First-principles data

Within r²SCAN, Sc2HfIr3Ge3 (space group Amm2) is found to have a ΔE_f of -0.99 eV per atom. Within r²SCAN, UFe2B6 (space group Immm, No. 71) is found to have a distance between nearest boron atoms of 1.72 angstrom, a nearest-neighbour Fe–B distance of 2.05 angstrom and a nearest-neighbour U–B distance of 2.71 angstrom. Within r²SCAN, Mg5Ga2Sn2 (space group Cmce, No. 64) is found to have a bare Drude plasma energy of 4.88 eV, a lowest principal unscreened plasma frequency of 3.26 eV, a lowest plasmon excitation energy of 12.85 eV, a quasi-static Q_LSPR (−ε_1/ε_2) at 633 nm of 0.93, a solar absorptivity of the opaque material of 24 % and a luminous transmittance of a 10 nm thick film of 17 %. Within r²SCAN+rVV10, Tl3CeSb2S6 (space group C2/m, No. 12) is found to have a Tl 6s PDOS at E_F (states/eV/Tl atom) of 0.00, a Tl 6p PDOS at E_F (states/eV/Tl atom) of 0.002, a Ce 5d PDOS at E_F (states/eV/Ce atom) of 0.00, a Ce 4f PDOS at E_F (states/eV/Ce atom) of 0.42, a Sb 5s PDOS at E_F (states/eV/Sb atom) of 0.00 and a Sb 5p PDOS at E_F (states/eV/Sb atom) of 0.003. Lu substituting for Sc (next to 4 As and 2 Se) in Sc5As2Se2 (space group Cmce) (1 in 20) was studied in HISS, where its DOS within ~0.4 eV of E_F equals 0.549 states/eV per atom. Mn2GaCr3Se8 (space group R-3m, No. 166) (at a temperature of 600 K) was studied in r²SCAN, where its third- to second-order force ratio F_3/F_2 in percent at classical thermal displacements equals 25, its four-phonon scattering as a percentage of all scattering of heat-carrying phonons equals 10 and its off-diagonal contribution to lattice thermal conductivity in percent equals 7. Within rVV10, C28H16N2 (space group C2/c, No. 15) (remark: doubtful: the cell isn't fully relaxed) is found to have a m_e* of 3.79 m_e. Within vdW-DF-C09, Ga2Al2B3N7 (space group Imm2, No. 44) is found to have a directionally averaged hole effective mass (harmonic mean) of 0.827 m_e. KNaCe2Se4 (space group P2/m) was studied in r²SCAN+rVV10, where its EFG V_zz (K) equals -0.54 ×10²¹ V/m², its asymmetry parameter of the electric field gradient at K equals 0.34, its modulus of the potassium nuclear quadrupole coupling e²Qq/h equals 0.791 MHz, its K NQR frequency ν_NQR (highest line) equals 0.403 MHz, its EFG V_zz (Na) equals -0.171 ×10²¹ V/m² and its asymmetry parameter of the electric field gradient at Na equals 0.45. Within r²SCAN, TaAl5 (space group P6322, No. 182) is found to have a bulk modulus B of 122 GPa. Rb2Zr6O13 (space group C2/m, No. 12) was studied in r²SCAN shifted to the HSE06 gap, where its threshold energy for direct absorption of 1 per micrometer equals 6.09 eV, its calculated absorption edge offset above E_g equals 0.04 eV, its threshold energy for direct absorption of 10 per micrometer equals 6.38 eV, its linear absorption coefficient (direct transitions, 589 nm) equals 0.00 per μm and its photovoltaic efficiency limit of a 0.5 μm film from direct optical transitions equals 0.0 %. Ba4Ir6O19 (space group I23, No. 197) was studied in r²SCAN, where its magnetic moment equals 0.00 Bohr magnetons per atom. SrPdGa6 (space group P4/mmm, No. 123) was studied in r²SCAN, where its per-atom electron population of the occupied Pd(4d) states equals 9.2, its Pd 4d-band center vs. E_F (occupied states) equals -3.91 eV, its per-atom electron population of the occupied Ga(4s) states equals 1.1, its Ga 4s-band center vs. E_F (occupied states) equals -6.69 eV, its per-atom electron population of the occupied Ga(4p) states equals 2.2 and its Ga 4p-band center vs. E_F (occupied states) equals -3.45 eV. Within r²SCAN shifted to the HSE06 gap, CaAgScSe3 (space group P21/m, No. 11) is found to have a calculated absorption edge offset above E_g of 0.77 eV, a threshold energy for direct absorption of 10 per micrometer of 2.73 eV, a linear absorption coefficient (direct transitions, 589 nm) of 1.3 per μm and a photovoltaic efficiency limit of a 0.5 μm film from direct optical transitions of 18.1 %. Within r²SCAN+rVV10 with HSE06 band edges, PtF4(010) [Fdd2] with a La2SiO5(010) [P21/c] overlayer is found to have a VBO (La2SiO5 − PtF4) of 0.701 eV and a CBO (La2SiO5 − PtF4) of 3.64 eV. NbCoPd (space group Cmcm) was studied in r²SCAN, where its perceptual lightness L* equals 80, its CIELAB a* (+ red, − green) equals -1, its b* coordinate in CIELAB colour space equals 0.00 and its colour coordinate C* (CIELAB) equals 1. Within r²SCAN+U, Co3Se4O10Cl2 (space group C2/m, No. 12) is found to have a bulk modulus B of 43 GPa. La2Pd4Al3Si (space group P-4m2, No. 115) was studied in r²SCAN, where its interband contribution to ε_2 at 3 eV equals 6.0 and its interband contribution to ε_2 at 5 eV equals 6.6. 6H-Ba3Cr2WO9 (space group P63/mmc, No. 194) was studied in r²SCAN+U, where its E_above_hull equals 0.0 meV per atom and its crystallographic density D_x equals 7.07 g/cm^3. K3MoN3 (space group Cmcm, No. 63) was studied in r²SCAN, where its band gap pressure coefficient equals 20.0 meV/GPa, its calculated slope of E_g versus the natural logarithm of volume equals -1.05 eV, its calculated volume deformation potential of the minimum direct band gap equals -1.16 eV and its bulk modulus −V(∂P/∂V) equals 52.5 GPa. Ti3FeN (space group Cmcm, No. 63) was studied in r²SCAN, where its nearest-neighbour Ti–N distance equals 2.09 angstrom and its nearest-neighbour Ti–Fe distance equals 2.43 angstrom. The point defect V_O[0] in SrBi2O4 (space group C2/m, No. 12) (O-rich regime) was studied in r²SCAN+rVV10, where its energy of formation equals 3.57 eV. The point defect V_Ca in Ca5Ga2Sb6 (space group Pbam, No. 55) (at (0.09, 0.25, 0), Wyckoff 4g, synthesis conditions most conducive to this defect) was studied in r²SCAN+rVV10 with HSE06 band edges (remark: further charges may be stable), where its energy of formation for net charge -2 with the electron chemical potential at the VBM equals 1.41 eV. Within r²SCAN, Fe4Co3 (space group R-3m) is found to have an electronic DOS at the Fermi energy of 0.39 per eV per atom.